First-principles data

At the DFT (r2SCAN) level, HfSc$_3$As$_4$ in Pm$\bar{3}$m shows a unit cell volume of 161.4 Å³ and a number of atoms in the cell of 8.
At the DFT (PBE) level, Y$_2$O$_3$ in R$\bar{3}$m shows a unit cell volume (hexagonal axes, Z = 3) of 395.7 Å³.
At the r²SCAN+U level, Fe9NbO16 in Pc shows a volume of the unit cell of 541.8 Å³ and a number of atoms in the cell of 52.
At the r²SCAN+D3(BJ) level, H$_2$InBr$_5$ in P1 shows a unit cell volume (Z = 1) of 228.4 Å³ and a volume per atom of 28.55 Å³.
At the hybrid DFT (HSE06) level, Cd3SiO5 in P-43m shows a conventional cell volume of 116.6 Å³, a number of atoms in the cell of 9 and a volume per atom of 12.96 Å³.
According to DFT (PBEsol), CdCaAsI in Pmm2 has a cell volume (4 atoms) of 149.0 Å³ and a volume per atom of 37.25 Å³.
At the DFT (PBEsol) level, ε-Fe shows a unit cell volume (2 atoms) of 19.73 Å³.
At the DFT (r2SCAN) level, Mg3TeO6 in R-3 shows a conventional cell volume (hexagonal axes, 60 atoms) of 661.2 Å³.
According to HSEsol, SnPb$_2$Si$_3$C$_6$ in P1 has a unit cell volume of 162.3 Å³ and a number of formula units Z of 1.
At the rev-vdW-DF2 level, MoTiSSe$_3$ in P3m1 shows a volume of the unit cell of 122.6 Å³ and a number of formula units Z of 1.
According to DFT (PBE), C in Fd$\bar{3}$m has a unit-cell volume (8 atoms) of 45.60 Å³.
According to r²SCAN+U, VCuO$_3$F in P$\bar{1}$ has a conventional cell volume of 131.3 Å³, a number of formula units Z of 2 and a volume per atom of 10.94 Å³.